- ScAsS (Pnma, #62), neutral arsenic vacancy, in the arsenic-rich limit: r²SCAN+rVV10 formation energy E_f 0.55 eV
- Cu3K3P2 (R-3m, #166), neutral antisite copper on the phosphorus sublattice, 32-atom cell, chemical potentials of the pure elements: r2SCAN formation energy E_f 3.71 eV
- Hf2TiTaN (P4/mmm), neutral Ti-on-Ta antisite, 30-atom cell, from the pure elements: vdW-DF3-opt1 (remark: doubtful: it includes the strain energy of another functional's geometry) formation energy E_f -0.11 eV
- CaSrBa2O4 (P2/m, #10), neutral calcium vacancy, 32-atom cell, chemical potentials of the pure elements: PBEsol formation energy E_f 7.31 eV
- Ga5Ag2Mg (Pbam, #55), neutral gallium vacancy (next to 4 Ag, 6 Ga and 2 Mg), 32-atom cell, chemical potentials of the pure elements: HSE06 (remark: doubtful: it includes the strain energy of another functional's geometry) formation energy E_f 0.11 eV
- TaSbO5 (Cc), neutral O vacancy, O-rich: r2SCAN formation energy E_f 2.87 eV
- Zn2MgO3 (P-3m1, #164), neutral oxygen vacancy (next to 6 Zn), 24-atom cell, chemical potentials of the pure elements: r2SCAN formation energy E_f 4.82 eV
- FeCoNiB3 (Cm), neutral Ni vacancy (site 1 of 2), 36-atom cell, from the pure elements: N12 (remark: doubtful: it includes the strain energy of another functional's geometry) formation energy E_f 2.68 eV
- BiLaRb2Se4 (P2/m, #10), neutral antisite bismuth on the lanthanum sublattice, 32-atom cell, chemical potentials of the pure elements: LDA (remark: doubtful: it includes the strain energy of another functional's geometry) formation energy E_f 4.07 eV
- HgZn5S6 (P3m1), neutral S interstitial, 48-atom cell, from the pure elements: PET-OMAD-S (machine-learned potential) formation energy E_f 1.64 eV
- Al3RhMg3Si2 (P31m, #157), neutral antisite magnesium on the aluminum sublattice, 54-atom cell, chemical potentials of the pure elements: HSE06 (remark: doubtful: it includes the strain energy of another functional's geometry) formation energy E_f 0.63 eV
- Sr19SiO20 (P21, #4), neutral strontium vacancy, in the strontium-rich limit: r2SCAN formation energy E_f 0.17 eV
- Co2Na5S4Br (I4mm, #107), neutral sodium vacancy (14-fold site), 36-atom cell, chemical potentials of the pure elements: r2SCAN formation energy E_f 2.57 eV
- Zn2SnO4 (Cmmm), neutral O vacancy, site 4j at 0 0.28 0.5, O-rich: r2SCAN (remark: Another defect let the crystal relax to a form that is 15 meV per atom lower, so the crystal is unstable at 0 K, and these numbers are for the undistorted form) formation energy E_f 3.88 eV
- Ga3Co4Fe (P4/mmm, #123), neutral gallium vacancy, 1b site (0, 0, 0.5), under Ga-rich conditions: r2SCAN (remark: ends as Co on Ga's site beside a vacancy of Co) formation energy E_f 1.23 eV
- LaPd6Cu6 (C2/m), neutral Cu vacancy (site 2 of 2), 26-atom cell, from the pure elements: r2SCAN formation energy E_f 1.21 eV
- Ge2Si5C5 (P3m1, #156), neutral interstitial silicon, 48-atom cell, chemical potentials of the pure elements: r2SCAN (remark: doubtful) formation energy E_f 2.09 eV
- BaWN3 (P1), neutral N vacancy (site 4 of 6), 30-atom cell, from the pure elements: MACE-MPA-0+D3(BJ) (machine-learned potential) formation energy E_f 2.27 eV
- B1 ScN, neutral nitrogen vacancy, 32-atom simulation cell, Sc-rich chemical potentials: r2SCAN formation energy E_f -0.37 eV
- NiPtCoSi3 (R3m, #160), neutral silicon vacancy (next to 1 Co, 3 Ni, 3 Pt and 3 Si), 24-atom cell, chemical potentials of the pure elements: PBEsol formation energy E_f 2.43 eV
- monoclinic Nb12O29, neutral oxygen vacancy, Wyckoff position 2a at (0, 0, 0), O-rich limit: r2SCAN formation energy E_f 4.62 eV
- GaBNP, neutral Ga-on-B antisite in a sheet, 32-atom cell, from the pure elements: HSE06 (remark: doubtful: it includes the strain energy of another functional's geometry) formation energy E_f 1.44 eV
- Ga4PAs3 (Pm, #6), neutral interstitial arsenic, 32-atom cell, chemical potentials of the pure elements: LDA (remark: doubtful: it includes the strain energy of another functional's geometry) formation energy E_f 3.59 eV
- TiZrHf2Se8 (P1, #1), neutral selenium vacancy (site 8 of 8), 24-atom cell, chemical potentials of the pure elements: HSE06+D3(BJ) (remark: doubtful: it includes the strain energy of another functional's geometry) formation energy E_f 4.06 eV
- AlBi2LaO6 (R3, #146), neutral antisite lanthanum on the bismuth sublattice (site 1 of 2), 30-atom cell, chemical potentials of the pure elements: PBEsol formation energy E_f -5.35 eV
- HfZrZn4 (F-43m), neutral Zn-on-Zr antisite, 24-atom cell, from the pure elements: r2SCAN formation energy E_f 0.60 eV
- Hg2Cd5Te7 (Cm, #8), neutral antisite mercury on the tellurium sublattice (site 6 of 7), 42-atom cell, chemical potentials of the pure elements: PBEsol formation energy E_f 2.48 eV
- Au2BrI (Cmme, #67), neutral interstitial iodine, 32-atom cell, chemical potentials of the pure elements: HSE06+D3(BJ) (remark: doubtful: it includes the strain energy of another functional's geometry) formation energy E_f 1.29 eV
- CaMn2As2 (P-3m1), neutral Ca vacancy, Ca-rich: r2SCAN formation energy E_f 3.47 eV
- In2Sc3YN6 (P-3m1, #164), neutral antisite scandium on the indium sublattice, 36-atom cell, chemical potentials of the pure elements: HSE06 (remark: doubtful: it includes the strain energy of another functional's geometry) formation energy E_f -4.60 eV
- Al7Ga5 (C2/m, #12), neutral gallium vacancy (next to 8 Al and 4 Ga), 36-atom simulation cell, Al-rich chemical potentials: HSE06 (remark: doubtful: it includes the strain energy of another functional's geometry) formation energy E_f 0.35 eV
- TaMo3CN3 (P3m1), neutral C vacancy, 32-atom cell, from the pure elements: r2SCAN formation energy E_f 2.17 eV